First-principles data

## CrNi3S4 [P-43m]
r2SCAN results
enthalpy of formation: -0.58 eV/atom

## ScMgPt2 [Fm-3m]
r2SCAN results
enthalpy of formation: -1.13 eV/atom

## Rh2HfP2 [P-3m1]
PET-OMat-S (machine-learned potential) results
enthalpy of formation: -0.95 eV/atom

## magnesium oxide (MgO) [P42/mnm]
r2SCAN results
enthalpy of formation: -2.83 eV/atom
experimental value: MgO (fcc, Fm-3m): formation enthalpy = -143.84 kcal/mol (298 K)

## HfNb2Sb [Cmcm]
r2SCAN+SOC results
remark: doubtful: it includes the strain energy of another functional's geometry
enthalpy of formation: -0.34 eV/atom

## AlGaB2Sb4 [Cm]
PBEsol results
enthalpy of formation: 0.24 eV/atom

## CuFe0.5Ga0.5S2 [I-42d], random mixed crystal
r2SCAN results
enthalpy of formation: -0.62 eV/atom

## AlNi4Mn [C2/m]
r2SCAN results
enthalpy of formation: -0.29 eV/atom

## zinc gallium selenide (ZnGa2Se4) [P-42m]
r2SCAN+D3(BJ) results
enthalpy of formation: -0.75 eV/atom

## Ni2Ti5 [C2/c]
r2SCAN results
enthalpy of formation: -0.18 eV/atom

## CoMgF6 [P-31c]
r2SCAN+U results
enthalpy of formation: -2.52 eV/atom

## MoCeO4Br [Pc]
r2SCAN+U results
enthalpy of formation: -2.59 eV/atom

## PtUGe [P-62m]
PBEsol results
enthalpy of formation: -0.44 eV/atom

## PbMnAg2Se4 [I-42m]
r2SCAN results
enthalpy of formation: -0.38 eV/atom

## IrTiGe [P-6m2]
LDA results
enthalpy of formation: -0.77 eV/atom

## CuGa2AsS2 [I-4m2]
r2SCAN results
enthalpy of formation: -0.59 eV/atom

## SnSr2S4 [Ama2]
HSE06 results
enthalpy of formation: -1.54 eV/atom

## Bi7SbSe12 [Pm]
r2SCAN+D3(BJ) results
enthalpy of formation: -0.41 eV/atom

## AlZn5Zr6 [Immm]
r2SCAN results
enthalpy of formation: -0.33 eV/atom

## Sc2SrO2 [P1], without spin polarization
r2SCAN results
enthalpy of formation: -2.48 eV/atom

## Y3InO6 [Ia-3]
r2SCAN results
enthalpy of formation: -3.34 eV/atom

## Ni8N [Fm-3m]
r2SCAN results
enthalpy of formation: 0.08 eV/atom

## AgLaF4 [P4/mmm]
SCAN results
remark: doubtful: it includes the strain energy of another functional's geometry
enthalpy of formation: -3.31 eV/atom

## CdYbBaP2 [Cmc21]
r2SCAN+rVV10 results
enthalpy of formation: -1.16 eV/atom

## Ta2TiVO8 [Cmmm]
HSE06 results
enthalpy of formation: -2.94 eV/atom

## PtAl2BaSi [I4mm]
optB86b-vdW results
enthalpy of formation: -0.74 eV/atom

## Ta3La2O8S2 [Pnnm]
r2SCAN results
enthalpy of formation: -3.10 eV/atom

## Ca3Ga2O6 [I4/mmm]
HSE06 results
enthalpy of formation: -2.53 eV/atom

## SrHSBr [P63mc]
PET-OMat-S (machine-learned potential) results
enthalpy of formation: -1.46 eV/atom

## YAgAl [P-62m]
r2SCAN results
enthalpy of formation: -0.46 eV/atom

## CoB [Cmcm]
r2SCAN results
enthalpy of formation: -0.27 eV/atom

## Sn6Si5Ge [Cm]
HSE06 results
enthalpy of formation: 0.10 eV/atom